{"compound": "Li15Ta16O48", "space_group": "R3", "method": "HSE06", "sizes of the largest moments within atomic spheres (O) [μB]": 0.15}
{"compound": "TiMo2S3Se3", "space_group": "Cm", "system": "sheet, 1 layer", "method": "rMS-RPBEl", "remark": "doubtful", "surface electron affinity [eV]": 5.38}
{"compound": "LaRu3Si7", "space_group": "R-3c", "method": "r2SCAN", "interband ε2 (3 eV)": 18, "interband ε2 (5 eV)": 18}
{"compound": "GeNb3Te6", "space_group": "Pnma", "method": "r2SCAN+rVV10", "formation energy [eV per atom]": -0.55}
{"compound": "HfZrMoAu", "space_group": "P4mm", "method": "r2SCAN", "interband ε2 (3 eV)": 20, "interband ε2 (5 eV)": 11}
{"compound": "SrW4O12", "space_group": "Im-3m", "method": "r2SCAN+U", "net magnetic moment [μB per atom]": 0.03}
{"compound": "Al3P2As", "space_group": "I-4m2", "method": "PBEsol", "computed smallest direct gap [eV]": 1.744}
{"compound": "AgPb5Br12", "space_group": "C2/m", "method": "r2SCAN+rVV10", "energy above hull [meV/atom]": 51, "cohesive energy [eV/atom]": 2.91, "density [g/cm³]": 5.71, "formation energy with spin-orbit coupling [eV/atom]": -0.802}
{"compound": "CaAuZn2Ge", "space_group": "I4mm", "method": "PET-OMat-S (machine-learned potential)", "elastic constant C44 [GPa]": 26.16, "Poisson's ratio (Hill average)": 0.349, "longitudinal speed of sound in a polycrystal [km/s]": 3.625, "transverse speed of sound in a polycrystal [km/s]": 1.746, "elastic Debye temperature [K]": 215.6}
{"compound": "SrZnO2", "space_group": "R-3m", "method": "rigid-ion Morse (force field)", "remark": "doubtful: it relaxed to a cell whose proportions differ from the given one's by over 8%", "lowest optical phonon at the zone centre (negative if imaginary) [cm⁻¹]": -81.82}
{"compound": "InAg2Sb", "space_group": "R-3m", "method": "HSE06", "remark": "doubtful: it relaxed to a cell whose proportions differ from the given one's by over 8%", "lowest optical phonon at the zone centre (negative if imaginary) [cm⁻¹]": 49.69}
{"compound": "MgIn2SnAs4H", "space_group": "Cm", "system": "non-spin-polarized", "method": "r2SCAN", "volume [Å³ per atom]": 25.9}
{"compound": "SbS2", "space_group": "P21", "method": "Boltzmann equation in r2SCAN+rVV10", "share of the lattice thermal conductivity that is tunnelling between modes at 300 K by the Boltzmann equation in r2SCAN [%]": 11.50, "ratio of the best direction's lattice thermal conductivity to the worst's at 300 K by the Boltzmann equation in r2SCAN": 1.88, "lattice thermal conductivity in its worst direction at 300 K by the Boltzmann equation in r2SCAN [W/(m K)]": 0.99, "mean width of the phonons, as a share of their frequency, at 300 K by the Boltzmann equation in r2SCAN [%]": 2.80, "mean lattice thermal conductivity at 300 K by the Boltzmann equation in r2SCAN [W/(m K)]": 1.33}
{"compound": "SrCr3Ti4O12", "space_group": "Im-3", "method": "r2SCAN+U", "energy above hull [meV/atom]": 38, "density [g/cm³]": 4.91}
{"compound": "CuCoSe2", "space_group": "P-4m2", "method": "rVV10", "remark": "not the ground state", "lowest optical phonon at the zone centre (negative if imaginary) [cm⁻¹]": 96.18}
{"compound": "Gd2Ge2O7", "space_group": "P-1", "method": "r2SCAN", "elastic constant (C24) [GPa]": -11.2, "elastic constant (C25) [GPa]": 4.2, "elastic constant (C26) [GPa]": -0.7, "elastic constant (C34) [GPa]": -10.7, "elastic constant (C35) [GPa]": 5.6, "elastic constant (C36) [GPa]": -3.5}